DFT results

1. Pt3Ta(100) surface (space group P21/m): DFT (r2SCAN) CO adsorption energy (r2SCAN) -1.55 eV
2. CoHfSi (space group P4/nmm), neutral Si_{i} defect, supercell size: 24 atoms, reference: pure elements: DFT (LDA) (remark: doubtful: it includes the strain energy of another functional's geometry) defect formation energy 2.31 eV
3. As6GaIn7P2 (space group Pmm2): GAM theoretical bandgap 0.00 eV
4. CuAu-I ordered InGaAs2 (space group P-4m2), Si on Ga's site next to interstitial H, an ordered alloy: DFT (r2SCAN) (remark: Si_Ga–H_i(+2) can rearrange into a lower defect) trap level Et − Ev (2+/0) 0.06 eV
5. AcAu3Si (space group I4mm): DFT (r2SCAN) actinium 6d occupation number per atom 2.2, centroid of the occupied Ac 6d PDOS (EF = 0) -3.27 eV, actinium 5f occupation number per atom 0.5, centroid of the occupied Ac 5f PDOS (EF = 0) -3.61 eV, gold 5d occupation number per atom 9.6, centroid of the occupied Au 5d PDOS (EF = 0) -4.98 eV
6. CdHgSTe (space group R3m), n-type carriers: r2SCAN+SOC (remark: The undoped crystal's own electrons and holes change the coefficient by 10 μV/K or more up to 10¹⁹ per cm³ at 300 K, up to 10¹⁹ at 600 K and up to 10¹⁹ at 900 K, and the second set's often at heavier doping and lower temperature too. Those values hang on the gap, and on giving electrons and holes the same relaxation time. r2SCAN can close a real gap. HSE06 gives these bands a gap of 0.04 eV) maximum power factor per unit relaxation time (PF/τ) for Seebeck magnitudes ≥ 100 μV/K at room temperature 1.8 ×10¹⁰ W/(m K² s)
7. RaS2 (space group C2/c), (001) plane strained biaxially by -1.6%: DFT (r2SCAN) lowest Γ-point phonon frequency excluding acoustic modes (imaginary reported as negative) 50.27 cm-1
8. calcium metagermanate garnet, Ge_{i} defect: r2SCAN with HSE06 band edges (remark: further charges may be stable) trap level Et − Ev (4+/2+) 2.30 eV, trap depth Ec − Et (4+/2+) 2.28 eV, trap level Et − Ev (2+/0) 3.70 eV
9. C4H5LiO2 (space group C2/c): r2SCAN+rVV10 energy above the hull (EAH) 129 meV/atom, energy of cohesion 4.78 eV per atom, ρ 1.40 g/cm³
10. Cu3MnSe4 (space group P-43m): DFT (r2SCAN) site-resolved magnetic moment (Cu) -0.17 μB, site-resolved magnetic moment (Mn) 3.04 μB, site-resolved magnetic moment (Se) -0.12 μB
11. wurtzite aluminum nitride (space group P63mc), Li_{Al}-Ti_{Al} pair: DFT (r2SCAN) binding energy of the complex for Li_{Al}⁰ + Ti_{Al}⁺ -> (Li_{Al}–Ti_{Al})⁺ (isolated defects minus complex) 0.39 eV, binding energy of the complex for Li_{Al}⁻ + Ti_{Al}⁺ -> (Li_{Al}–Ti_{Al})⁰ (isolated defects minus complex) 0.86 eV, binding energy of the complex for Li_{Al}²⁻ + Ti_{Al}⁺ -> (Li_{Al}–Ti_{Al})⁻ (isolated defects minus complex) 1.35 eV, binding energy of the complex for Li_{Al}²⁻ + Ti_{Al}⁰ -> (Li_{Al}–Ti_{Al})²⁻ (isolated defects minus complex) 0.36 eV
12. Ba4AgP (space group P4/mmm): DFT (r2SCAN) ΔHf -0.55 eV per atom
13. InSe3 (space group P1): r2SCAN+rVV10 and r2SCAN electron polaron coupling constant α 1.28, stabilisation energy of the electron polaron 19 meV, electron polaron mass 0.75 m₀, Fröhlich α (holes) 1.80, h⁺ polaron binding energy 28 meV, effective mass of the hole polaron 2.1 m₀
14. BiTi3 (space group Pm-3n): DFT (r2SCAN) N(EF) including spin-orbit coupling 0.52 per eV per atom
15. AlGaSnY (space group Pmmm): DFT (LDA) average electron speed at the Fermi level 6.879 10⁵ m/s
16. N2O10Y2Zr5 (space group P-1): diffusion Monte Carlo on cohesion (with LDA's fixed nodes) DMC cohesive energy 7.52 eV per atom